Simulation summary

* kiddcreekite Cu₆SnWS₈, Sb substitutional on Sn (Sb_{Sn}), in the growth regime where the defect forms most readily: r²SCAN with HSE06 band edges energy of defect formation with the Fermi level at the gap centre 0.18 eV